Calculated properties

P6/mmm ThIr5(10-10) on P-3m1 SrMg2As2(0001), fit 2 was studied in r2SCAN+rVV10, where its shortest interatomic distance across the interface equals 2.42 Å and its interface dipole potential equals 2.42 eV.
Y4C5(010) grown on InGaSb2(100) [zincblende (110)] was studied in r2SCAN+rVV10, where its shortest interatomic distance across the interface equals 2.00 Å and its interface dipole potential equals -1.05 eV.
Within r2SCAN+rVV10, InGaAs2(001) [zincblende (100)] grown on BiS2(10-1) is found to have a shortest interatomic distance across the interface of 2.33 Å.
HfSi2(010) grown on AlN(11-20) was studied in r2SCAN+rVV10, where its shortest interatomic distance across the interface equals 2.14 Å.
Within r2SCAN+rVV10, Pt2B(10-10) grown on GeS(100) is found to have a shortest interatomic distance across the interface of 2.18 Å and an interface dipole potential of 1.12 eV.
Within r2SCAN+rVV10, ErAs(100) grown on tetragonal HfO2(001) is found to have a shortest interatomic distance across the interface of 2.23 Å and an interface dipole potential of 0.04 eV.
Pt(111) grown on Nb2O5(100) was studied in r2SCAN+rVV10, where its shortest interatomic distance across the interface equals 2.09 Å and its interface dipole potential equals 0.300 eV.
Im-3m W(100) on R-3m AgScO2(01-12) was studied in r2SCAN+rVV10, where its shortest interatomic distance across the interface equals 2.03 Å and its interface dipole potential equals 0.731 eV.
Within r2SCAN+rVV10, SiO2(100) (P41212) grown on SrGd2O4(001) is found to have a shortest interatomic distance across the interface of 1.63 Å.
Within r2SCAN+rVV10, Sn(110) grown on Ag2SiO3(011) is found to have a shortest interatomic distance across the interface of 2.05 Å and an interface dipole potential of 0.01 eV.
Within r2SCAN+rVV10, LiPd(10-10) grown on TiAlN2(001) [rock salt (100)] is found to have a shortest interatomic distance across the interface of 2.25 Å.
Pt3Si(110) grown on La2O2S(0001) was studied in r2SCAN+rVV10, where its shortest interatomic distance across the interface equals 1.69 Å and its interface dipole potential equals 2.12 eV.
Within r2SCAN+rVV10, TiC(100) grown on hexagonal CdS(10-10) is found to have a shortest interatomic distance across the interface of 2.42 Å and an interface dipole potential of -0.92 eV.
Within r2SCAN+rVV10, P3221 SiO2(10-10) on R3m InGaZnO4(11-20) is found to have a shortest interatomic distance across the interface of 1.64 Å.
Cmcm Fe3Al2Si4(010) on P-3m1 Ho2O2Se(0001) was studied in r2SCAN+rVV10, where its shortest interatomic distance across the interface equals 1.76 Å and its interface dipole potential equals 1.50 eV.
Within r2SCAN+rVV10, RuAl(111) grown on SrCu2O2(100) is found to have a shortest interatomic distance across the interface of 2.02 Å and an interface dipole potential of 1.47 eV.
Within r2SCAN+rVV10, c-BN(110) grown on trigonal GeO2(10-10), lattice match 3 is found to have a shortest interatomic distance across the interface of 1.41 Å and an interface dipole potential of -1.51 eV.
Ta(110) grown on DyCl3(010), lattice match 2 was studied in r2SCAN+rVV10, where its shortest interatomic distance across the interface equals 2.56 Å and its interface dipole potential equals 1.09 eV.
CuAl2(110) grown on GeS(100) was studied in r2SCAN+rVV10, where its shortest interatomic distance across the interface equals 2.42 Å and its interface dipole potential equals 0.17 eV.
Within r2SCAN+rVV10, B13C2(0001) grown on MgMoN2(0001) is found to have a shortest interatomic distance across the interface of 1.60 Å and an interface dipole potential of 2.66 eV.
Within r2SCAN+rVV10, PdCoO2(0001) grown on AgInO2(01-12) is found to have a shortest interatomic distance across the interface of 2.03 Å and an interface dipole potential of -0.04 eV.
TiTc(100) grown on SrCO3(001) was studied in r2SCAN+rVV10, where its shortest interatomic distance across the interface equals 2.16 Å and its interface dipole potential equals 3.64 eV.
TiC(100) grown on TaAs(001), lattice match 3 was studied in r2SCAN+rVV10, where its shortest interatomic distance across the interface equals 2.19 Å.
Cmcm TiSi2(021) on Pnma LaCrO3(001) was studied in r2SCAN+rVV10, where its shortest interatomic distance across the interface equals 1.67 Å and its interface dipole potential equals 1.25 eV.
MgAg(110) grown on CaO(100), lattice match 2 was studied in r2SCAN+rVV10, where its shortest interatomic distance across the interface equals 2.19 Å and its interface dipole potential equals 2.38 eV.
AuSn(0001) grown on InAs(111)A was studied in r2SCAN+rVV10, where its shortest interatomic distance across the interface equals 2.55 Å.
Within r2SCAN+rVV10, Pm-3n Mo3Ga(100) on Pnma Sb2S3(100) is found to have a shortest interatomic distance across the interface of 2.34 Å and an interface dipole potential of -0.98 eV.
I4/mmm VNi3(101) on P-3m1 Pr2O3(0001) was studied in r2SCAN+rVV10, where its shortest interatomic distance across the interface equals 1.87 Å and its interface dipole potential equals 1.10 eV.
Within r2SCAN+rVV10, SrAg5(0001) grown on Mg2Sn(111) is found to have a shortest interatomic distance across the interface of 2.64 Å and an interface dipole potential of 1.09 eV.
Within r2SCAN+rVV10, I4/mcm TiSb2(112) on P63mc AlN(0001)A, fit 3 is found to have a shortest interatomic distance across the interface of 1.83 Å and an interface dipole potential of 0.00564 eV.
NbSb2(001) grown on LuN(100) was studied in r2SCAN+rVV10, where its shortest interatomic distance across the interface equals 2.02 Å and its interface dipole potential equals 0.994 eV.
Within r2SCAN+rVV10, Cmcm InPO4(001) on Pnma GeSe(100) is found to have a shortest interatomic distance across the interface of 1.85 Å.